Na2MnSiO4(CO3) in P21/m
functional: hybrid DFT (HSE06)
largest absolute integrated magnetization in any Mn atomic sphere: 2.63 μ_B

SnPtFeO6 in P4_2nm
functional: hybrid DFT (HSE06)
largest absolute integrated magnetization in any Fe atomic sphere: 4.04 μ_B
largest absolute integrated magnetization in any Pt atomic sphere: 0.33 μ_B
largest absolute integrated magnetization in any O atomic sphere: 0.24 μ_B

MnGa2Br4Cl4 in C2/m
functional: hybrid DFT (HSE06)
largest absolute integrated magnetization in any Mn atomic sphere: 4.50 μ_B

6H-perovskite Ir2YBa3O9
functional: hybrid DFT (HSE06)
largest absolute integrated magnetization in any Ir atomic sphere: 0.19 μ_B

AgFeSe2O6 in Pna2_1
functional: hybrid DFT (HSE06)
largest absolute integrated magnetization in any Fe atomic sphere: 4.06 μ_B

Cu5Mn2O10 in P-1
functional: hybrid DFT (HSE06)
largest absolute integrated magnetization in any Mn atomic sphere: 1.55 μ_B
largest absolute integrated magnetization in any Cu atomic sphere: 0.72 μ_B
largest absolute integrated magnetization in any O atomic sphere: 0.15 μ_B

SrOs2O8 in C2/m
functional: hybrid DFT (HSE06)
largest absolute integrated magnetization in any Os atomic sphere: 0.33 μ_B
largest absolute integrated magnetization in any O atomic sphere: 0.11 μ_B

RhCoCaGe2 in I-4m2
functional: hybrid DFT (HSE06)
largest absolute integrated magnetization in any Co atomic sphere: 1.63 μ_B

CaGe2NbO7 in C2
functional: hybrid DFT (HSE06)
largest absolute integrated magnetization in any Nb atomic sphere: 0.48 μ_B

Na3Cu2SbO6 in C2/m
functional: hybrid DFT (HSE06)
largest absolute integrated magnetization in any Cu atomic sphere: 0.74 μ_B
largest absolute integrated magnetization in any O atomic sphere: 0.13 μ_B

GaMnCoO4 in P4_122
functional: hybrid DFT (HSE06)
largest absolute integrated magnetization in any Mn atomic sphere: 3.35 μ_B
largest absolute integrated magnetization in any Co atomic sphere: 2.51 μ_B

WNbCaO6 in Pc
functional: hybrid DFT (HSE06)
largest absolute integrated magnetization in any W atomic sphere: 0.36 μ_B

Cu2TlNa2Cl6 in P-1
functional: hybrid DFT (HSE06)
largest absolute integrated magnetization in any Cu atomic sphere: 0.36 μ_B

MoNaF4 in P2_1/c
functional: hybrid DFT (HSE06)
largest absolute integrated magnetization in any Mo atomic sphere: 1.68 μ_B

MoInCa2O6 in C2/m
functional: hybrid DFT (HSE06)
largest absolute integrated magnetization in any Mo atomic sphere: 0.51 μ_B

Li4CoMn3O8 in C2/m
functional: hybrid DFT (HSE06)
largest absolute integrated magnetization in any Mn atomic sphere: 3.35 μ_B
largest absolute integrated magnetization in any Co atomic sphere: 2.57 μ_B
largest absolute integrated magnetization in any O atomic sphere: 0.14 μ_B